Within r²SCAN, orthorhombic YbRhIn2 in #63 is found to have an elastic constant (C11) of 109 GPa, an elastic constant (C12) of 61.4 GPa, an elastic constant (C13) of 86.8 GPa, an elastic constant (C22) of 114 GPa, an elastic constant (C23) of 59.0 GPa and an elastic constant (C33) of 109 GPa. cubic MgYCu4 in #216 was studied in r²SCAN (remark: without LO-TO splitting), where its highest zone-center phonon frequency equals 256 cm⁻¹. orthorhombic La3Sb2Te in #71 was studied in r²SCAN+rVV10, where its volume equals 34 Å³ per atom. Within r²SCAN+rVV10, BiSbS3 in Pnma is found to have an electron mass (along b) of 0.18 m_e, an electron mass (along a) of 0.50 m_e and an electron mass (along c) of 2.4 m_e. Pu2O2S in P-3m1 (+0.8% uniaxial strain along [0001]) was studied in WC, where its net magnetic moment equals 2.0 μB per atom. Within r²SCAN with HSE06 band edges, F_{O} in hexagonal Ca(OH)Cl in #186 (at the allowed chemical potentials that minimize its formation energy) is found to have a formation energy with Fermi level in mid gap of 2.05 eV. Within a learned potential, melt-quenched amorphous Si0.08As0.43Se0.269S0.221 is found to have a density of 3.542 g/cm³, a number density of 33.955 atoms/nm³ and a mean coordination of 2.598. Within r²SCAN, hexagonal V4SiC2P in #187 is found to have a formation energy of -0.7 eV per atom. monoclinic SrAg2CuF6 in #14 was studied in HSE, where its theoretical band gap equals 3.8 eV. Ni2PdS4 in Cmmm (at 6 GPa) was studied in HSE, where its lowest optical phonon at the zone centre (negative if imaginary) equals -169.5 cm⁻¹. Within r²SCAN, orthorhombic YNi2Al5 in #71 is found to have a permittivity at 633 nm (ε1) of 5.2 and a permittivity at 633 nm (ε2) of 29. Within r²SCAN, cubic CsNa4Cu3F12 in #204 is found to have a field gradient Vzz (Cs) of 0.00 ×10²¹ V/m², a field gradient Vzz (Na) of 0.85 ×10²¹ V/m², a field gradient's asymmetry (Na) of 0.00, a quadrupole coupling size (Na) of 2.15 MHz, a highest NQR line (Na) of 1.07 MHz and a field gradient Vzz (Cu) of -15.3 ×10²¹ V/m². monoclinic Cs4NaHf3H2F19 in #11 was studied in r²SCAN, where its field gradient Vzz (Na) equals 0.99 ×10²¹ V/m², its field gradient's asymmetry (Na) equals 0.51, its quadrupole coupling size (Na) equals 2.48 MHz and its highest NQR line (Na) equals 1.30 MHz. Within r²SCAN with HSE06 band edges, Cu_{In} in orthorhombic CuInZrSe3 in #63 (at the allowed chemical potentials that minimize its formation energy) is found to have a formation energy with Fermi level at valence band top (charge 0) of 0.26 eV. Within SevenNet-l3i5 (machine-learned potential), orthorhombic BaCaCdO3 in #63 is found to have a volume of 19 Å³ per atom. P21/c ZrO2(110) on R-3c Ba3W2O9(11-20) was studied in r²SCAN+rVV10 with HSE06 band edges, where its valence offset (film less substrate) equals 0.13 eV and its conduction offset (film less substrate) equals 0.41 eV.